First-principles data

## rock-salt zirconium(III) nitride
PET-OMat-S (machine-learned potential) results
volume of the conventional unit cell: 97.08 Å³
number of formula units Z: 4